Compound; Space group; System; Functional; Remark; Result
YMnIn5; P4/mmm; -; r2SCAN meta-GGA; -; volume 23.7 Å3/atom
CsTmSnCl6; P312, No. 149; -; r2SCAN+rVV10; -; "distance between the nearest thulium and chlorine atoms 2.60 angstrom; distance between the nearest tin and chlorine atoms 2.83 angstrom; distance between the nearest cesium and chlorine atoms 3.43 angstrom"
SrAlSiN3; P2_1, No. 4; -; r2SCAN meta-GGA; -; "average Bader volume per Sr atom 16.3 Å³; average Bader volume per Al atom 3.8 Å³; average Bader volume per Si atom 3.3 Å³; average Bader volume per N atom 16.6 Å³"
Rb2CdBr4; P21/m; -; r2SCAN+rVV10; -; "b-axis hole effective mass 0.42 m_e; effective mass of holes at 2° to the a-axis 16 m_e; m* of holes at 2° from the normal to (001) 39 m_e"
Fe2NiAl; F-43m; -; r2SCAN+SOC; -; orbital magnetic moment of nickel with spins along the a axis 0.030 Bohr magnetons
marcasite-type NiSb2; -; -; r2SCAN meta-GGA; without LO-TO splitting; top zone-centre optical mode 239 1/cm
C10H40Mn2N10S6Sn2; P-1, No. 2; -; HSE06 hybrid DFT; -; "calculated minimum direct energy gap 3.20 eV; calculated energy gap including spin-orbit interaction 3.20 eV"
Ag(111) contact to 1L α-In2Se3 (octahedral In down); -; -; r2SCAN+rVV10; -; "rigid work of separation 0.911 J/m2; interlayer spacing at the contact 2.47 angstrom; WF of the contact 4.35 eV; vacuum-level shift ΔE_vac upon sheet adsorption -0.476 eV"
ScCuGa; Pnma; -; r2SCAN meta-GGA; -; "average Bader charge of Sc 1.57 e; average Bader charge of Cu -0.86 e; average Bader charge of Ga -0.71 e"
Zr2FeNiSb2; R3m; -; r2SCAN+SOC; -; r2SCAN-calculated gap including spin-orbit effects 1.00 eV
Ca2AgInS4; Cm, No. 8; -; DFT (PBEsol); -; bulk modulus B 29 GPa
Cu3VO4; I-42m, No. 121; free holes; HSE06+SOC; -; "S at carrier concentration 1e+18 cm⁻³ and T = 600 K 795 μV K⁻¹; S at carrier concentration 1e+19 cm⁻³ and T = 600 K 597 μV K⁻¹; S at carrier concentration 1e+20 cm⁻³ and T = 600 K 399 μV K⁻¹; S at carrier concentration 1e+21 cm⁻³ and T = 600 K 208 μV K⁻¹"
Ba5AuAs; P2_1/m, No. 11; -; r2SCAN+rVV10; -; "E_coh 3.23 eV atom⁻¹; calculated density 4.63 g/cc; formation energy per atom including spin-orbit coupling -0.656 eV atom⁻¹"
T-YNbO4; -; (001) slab, t_film = 5.4 Å; r2SCAN meta-GGA; -; E_vac − E_CBM 2.83 eV
URu3B2; P6/mmm; -; r2SCAN meta-GGA; -; "saturation magnetization 0.20 T; P(EF) 39 %"
SrMgAl4; P6/mmm, No. 191; -; HSE06 hybrid DFT; -; volume 22.4 Å3/atom
Ag2PbSnS2Se2; C2, No. 5; -; DFT (PBEsol); -; "hole effective mass mh* harmonically averaged over directions 0.568 m_e; G_Hill 10.67 GPa; aggregate Young's modulus Y (VRH) 29.02 GPa; highest zone-center phonon frequency of the computed cell 331.5 1/cm; νH 0.360; vL (polycrystal) 2.757 km s⁻¹"
Rb2K4Zn2O5; C2/m, No. 12; -; r2SCAN meta-GGA; -; "electron effective mass me* at 2° to [10−1] 0.40 m_e; electron effective mass along [010] 0.44 m_e; conduction-band effective mass along the [101] axis 0.51 m_e"
In2TeSe4; I4/m, No. 87; Br dopant on a Se site (Br_Se), at the defect's most favorable μ limit; r2SCAN+rVV10 with HSE06 band edges; -; "charge-state +1 formation energy (EF at the VB maximum) -0.01 eV; charge-state -1 formation energy (EF at the VB maximum) 2.78 eV; charge-state -2 formation energy (EF at the VB maximum) 5.06 eV; charge-state -3 formation energy (EF at the VB maximum) 7.61 eV"
Au2GaBi; C2/m, No. 12; -; r2SCAN meta-GGA; -; "n(Bi 6s) per atom summed over filled states 1.9; occupied Bi 6s band center relative to the Fermi level -10.92 eV; n(Bi 6p) per atom summed over filled states 3.1; occupied Bi 6p band center relative to the Fermi level -3.21 eV"
NaV3O7; Pnma, No. 62; -; r2SCAN meta-GGA; -; formation energy from the elements -2.57 eV atom⁻¹
antifluorite Mg2C; -; Ni dopant on a Mg site (Ni_Mg); r2SCAN with HSE06 band edges; further charges may be stable; "number of unpaired electrons in the +3 charge state 1; number of unpaired electrons in the +2 charge state 0.00; number of unpaired electrons in the 0 charge state 2; number of unpaired electrons in the -1 charge state 1"
CuZn6Be6GeS14; R3, No. 146; -; r2SCANh; -; "calculated energy gap including spin-orbit interaction 1.61 eV; calculated density 3.51 g/cc; E_hull (compound itself excluded from the hull) 97 meV atom⁻¹"
VCrNi14; P4/mmm, No. 123; -; r2SCAN meta-GGA; -; "saturation magnetization 0.55 T; P(EF) -56 %"
In2MoO6; P4_2/mnm, No. 136; evaluated at temperature T = 300 K; r2SCAN meta-GGA; -; "κ_lat 7.9 W m-1 K-1; monoisotopic lattice thermal conductivity 8.0 W m-1 K-1; phonon thermal conductivity κph in grains of size 100 nm 5.7 W m-1 K-1; phonon thermal diffusivity Dph 3.0 mm²/s; volumetric specific heat at constant volume 2.61 MJ/(m³ K); specific-heat-weighted anharmonic phonon linewidth in percent of frequency 3.4"
Hf3S3Se2Te; P3m1, No. 156; (0001)-plane biaxial strain: +2.25%, cell clamped out of plane; DFT-LDA; -; "DOS within ~0.2 eV of EF 0.193 states/eV per atom; energy relative to the unstrained structure 8.690 meV atom⁻¹; average in-plane stress (σxx + σyy)/2 (tensile > 0) 2.971 GPa"
SnGe; C2/m, No. 12; -; r2SCAN meta-GGA; doubtful; Fermi-surface average of vF 9.159 10⁵ m/s
TlCoTc2O8; C2/m, No. 12; -; r2SCAN+U; -; "Tl-site Vzz -10.0 ×10²¹ V/m²; η of the EFG at Tl 0.17; Co-site Vzz -8.89 ×10²¹ V/m²; η of the EFG at Co 0.16; absolute value of eQV_zz/h at the cobalt nucleus 90.3 MHz; highest NQR transition frequency for Co 19.3 MHz"
alpha-quartz GeO2; -; (0001)-plane biaxial strain: +3%, cell clamped out of plane; PET-OMAD-S (machine-learned potential); -; lowest optical phonon frequency at Γ (imaginary shown as negative) 108.5 1/cm
KI4Br; P-1, No. 2; -; r2SCAN+rVV10; -; "K-site Vzz 0.94 ×10²¹ V/m²; η of the EFG at K 0.44; absolute value of eQV_zz/h at the potassium nucleus 1.37 MHz; highest NQR transition frequency for K 0.705 MHz; Br-site Vzz -29.6 ×10²¹ V/m²; η of the EFG at Br 0.56"
Mg2ZnP2; P3m1, No. 156; Al dopant on a Zn site (Al_Zn); r2SCAN with HSE06 band edges; -; "E(1+/0) - E_VBM 1.64 eV; E_CBM - E(1+/0) 0.01 eV"
KZr2Se6; Immm; -; r2SCAN+rVV10; -; "bare Drude plasma energy 4.42 eV; minimum principal-axis bare plasma energy ħω_p,min 0.11 eV; lowest plasmon excitation energy 16.22 eV; threshold photon energy ħω_ib for interband absorption 1.46 eV; solar absorptance of an opaque sample 59 %"